Computed values

* C₈H₁₆N₂O₂S₂ (P2₁/c): r2SCAN+rVV10 electrons per atom (filled shells, C 2p) 2.7, band centre from the valence band top (filled shells, C 2p) -5.50 eV, electrons per atom (filled shells, H 1s) 0.6, band centre from the valence band top (filled shells, H 1s) -5.72 eV, electrons per atom (filled shells, O 2p) 4.8, band centre from the valence band top (filled shells, O 2p) -4.48 eV
* ZrTiIr₂ (Cmcm): DFT (r2SCAN) electrons per atom (filled shells, Zr 4d) 3.0, band centre from the Fermi level (filled shells, Zr 4d) -2.93 eV, electrons per atom (filled shells, Ti 3d) 2.8, band centre from the Fermi level (filled shells, Ti 3d) -3.33 eV, electrons per atom (filled shells, Ir 5d) 8.0, band centre from the Fermi level (filled shells, Ir 5d) -3.58 eV
* Ba₂Pt₄GeAs₃ (P4̄m2): DFT (r2SCAN) electrons per atom (filled shells, Ge 4p) 2.9, band centre from the Fermi level (filled shells, Ge 4p) -3.40 eV, electrons per atom (filled shells, As 4s) 1.7, band centre from the Fermi level (filled shells, As 4s) -11.55 eV, electrons per atom (filled shells, As 4p) 3.7, band centre from the Fermi level (filled shells, As 4p) -4.05 eV
* Ni3Cu4Zn2 (C2/m): DFT (r2SCAN) electrons per atom (filled shells, Ni 3d) 9.0, band centre from the Fermi level (filled shells, Ni 3d) -1.52 eV, electrons per atom (filled shells, Cu 3d) 9.8, band centre from the Fermi level (filled shells, Cu 3d) -3.19 eV, electrons per atom (filled shells, Zn 3d) 10, band centre from the Fermi level (filled shells, Zn 3d) -7.54 eV
* YPt₂In₂ (P4/nmm): DFT (r2SCAN) electrons per atom (filled shells, Y 4d) 1.8, band centre from the Fermi level (filled shells, Y 4d) -2.60 eV, electrons per atom (filled shells, Pt 5d) 9.0, band centre from the Fermi level (filled shells, Pt 5d) -3.33 eV, electrons per atom (filled shells, In 5s) 1.1, band centre from the Fermi level (filled shells, In 5s) -6.32 eV
* TlV₂O₆ (C2/m): DFT (r2SCAN) electrons per atom (filled shells, O 2p) 4.7, band centre from the Fermi level (filled shells, O 2p) -4.07 eV
* ErNiGe₃ (Cmmm): DFT (r2SCAN) electrons per atom (filled shells, Er 5d) 2.3, band centre from the Fermi level (filled shells, Er 5d) -3.06 eV, electrons per atom (filled shells, Ni 3d) 8.9, band centre from the Fermi level (filled shells, Ni 3d) -2.68 eV, electrons per atom (filled shells, Ge 4s) 1.4, band centre from the Fermi level (filled shells, Ge 4s) -9.28 eV
* CaYCu₄Si₄ (P4/mmm): DFT (r2SCAN) electrons per atom (filled shells, Y 4d) 2.3, band centre from the Fermi level (filled shells, Y 4d) -2.90 eV, electrons per atom (filled shells, Cu 3d) 9.7, band centre from the Fermi level (filled shells, Cu 3d) -3.74 eV, electrons per atom (filled shells, Si 3p) 3.4, band centre from the Fermi level (filled shells, Si 3p) -3.40 eV
* Hf₂Nb₃P₂ (C2/m): DFT (r2SCAN) electrons per atom (filled shells, Hf 5d) 3.0, band centre from the Fermi level (filled shells, Hf 5d) -2.17 eV, electrons per atom (filled shells, Nb 4d) 4.4, band centre from the Fermi level (filled shells, Nb 4d) -2.32 eV, electrons per atom (filled shells, P 3p) 3.6, band centre from the Fermi level (filled shells, P 3p) -4.77 eV
* C₁₂H₈CuN₅S₂ (P1̄): r2SCAN+rVV10 electrons per atom (filled shells, H 1s) 0.6, band centre from the valence band top (filled shells, H 1s) -6.76 eV, electrons per atom (filled shells, S 3p) 3.8, band centre from the valence band top (filled shells, S 3p) -4.41 eV
* La₁₂Ni₆O₂₅ (C222): r2SCAN+U electrons per atom (filled shells, O 2p) 4.9, band centre from the Fermi level (filled shells, O 2p) -2.84 eV
* BaPtAl2 (R-3m): DFT (r2SCAN) electrons per atom (filled shells, Ba 5p) 6.0, band centre from the Fermi level (filled shells, Ba 5p) -13.97 eV, electrons per atom (filled shells, Pt 5d) 9.1, band centre from the Fermi level (filled shells, Pt 5d) -3.75 eV, electrons per atom (filled shells, Al 3p) 2.5, band centre from the Fermi level (filled shells, Al 3p) -2.95 eV
* Sr₂RuGaN (P4/mmm): DFT (r2SCAN) electrons per atom (filled shells, N 2p) 4.2, band centre from the Fermi level (filled shells, N 2p) -4.26 eV
* Sn₃GeSe₄ (P2/c): r2SCAN+rVV10 electrons per atom (filled shells, Sn 5s) 1.9, band centre from the Fermi level (filled shells, Sn 5s) -6.40 eV, electrons per atom (filled shells, Sn 5p) 1.8, electrons per atom (filled shells, Ge 4s) 1.9, band centre from the Fermi level (filled shells, Ge 4s) -7.62 eV, electrons per atom (filled shells, Ge 4p) 1.9
* AmTe2O5Br (I4/mmm): r2SCAN+rVV10 electrons per atom (filled shells, Te 5p) 1.9, band centre from the valence band top (filled shells, Te 5p) -5.82 eV, electrons per atom (filled shells, Br 4p) 5.6, band centre from the valence band top (filled shells, Br 4p) -2.18 eV, electrons per atom (filled shells, O 2p) 4.8, band centre from the valence band top (filled shells, O 2p) -4.31 eV
* La₆Co₂Au (Immm): DFT (r2SCAN) electrons per atom (filled shells, Au 5d) 9.5, band centre from the Fermi level (filled shells, Au 5d) -4.71 eV
* La12GeSi5 (Immm): DFT (r2SCAN) electrons per atom (filled shells, Ge 4p) 3.1, band centre from the Fermi level (filled shells, Ge 4p) -1.63 eV, electrons per atom (filled shells, Si 3p) 2.8, band centre from the Fermi level (filled shells, Si 3p) -2.14 eV
* PdSe2 (Pnnm): DFT (r2SCAN) electrons per atom (filled shells, Pd 4d) 9.0, band centre from the Fermi level (filled shells, Pd 4d) -3.34 eV, electrons per atom (filled shells, Se 4p) 4.2, band centre from the Fermi level (filled shells, Se 4p) -4.38 eV
* Mg₄InGa₅ (P4/mmm): DFT (r2SCAN) electrons per atom (filled shells, In 5s) 1.2, band centre from the Fermi level (filled shells, In 5s) -4.65 eV, electrons per atom (filled shells, In 5p) 1.7, band centre from the Fermi level (filled shells, In 5p) -4.58 eV, electrons per atom (filled shells, Ga 4s) 1.5, band centre from the Fermi level (filled shells, Ga 4s) -5.82 eV
* MgZrRuIr (F4̄3m): DFT (r2SCAN) electrons per atom (filled shells, Zr 4d) 3.0, band centre from the Fermi level (filled shells, Zr 4d) -2.65 eV, electrons per atom (filled shells, Ru 4d) 7.7, band centre from the Fermi level (filled shells, Ru 4d) -1.72 eV, electrons per atom (filled shells, Ir 5d) 8.2, band centre from the Fermi level (filled shells, Ir 5d) -2.62 eV
* Ti₅AuGa₂ (I4/mcm): DFT (r2SCAN) electrons per atom (filled shells, Ti 3d) 2.9, band centre from the Fermi level (filled shells, Ti 3d) -1.30 eV, electrons per atom (filled shells, Au 5d) 9.4, band centre from the Fermi level (filled shells, Au 5d) -5.39 eV, electrons per atom (filled shells, Ga 4s) 1.2, band centre from the Fermi level (filled shells, Ga 4s) -6.62 eV
* CoGa₂O₄ (P4₁22): r2SCAN+U electrons per atom (filled shells, O 2p) 5.0, band centre from the valence band top (filled shells, O 2p) -3.61 eV
* La₂IrPd₃Sn₄ (P4̄m2): DFT (r2SCAN) electrons per atom (filled shells, La 5d) 2.0, band centre from the Fermi level (filled shells, La 5d) -2.30 eV, electrons per atom (filled shells, La 4f) 0.2, band centre from the Fermi level (filled shells, La 4f) -1.75 eV, electrons per atom (filled shells, Ir 5d) 8.2, band centre from the Fermi level (filled shells, Ir 5d) -2.49 eV
* Au₅GaSn₄ (P1): DFT (r2SCAN) electrons per atom (filled shells, Sn 5s) 1.7, band centre from the Fermi level (filled shells, Sn 5s) -6.96 eV, electrons per atom (filled shells, Sn 5p) 2.5, band centre from the Fermi level (filled shells, Sn 5p) -3.64 eV